First-principles data

crystal & symmetry & method & result \\
\hline
NbMnSi & P-62m & DFT-r2SCAN & volume of the unit cell 129.2 Å³; number of atoms in the cell 9 \\
C15 LuFe2 & Fd-3m & rVV10 & unit-cell volume (Z = 8) 365.3 Å³ \\
CoAlRuCu & I4/mmm & r2SCAN+rVV10 & unit cell volume (Z = 4) 198.5 Å³ \\
ScO(NO3) & I4/m & r2SCAN+rVV10 & unit-cell volume (Z = 8) 599.0 Å³ \\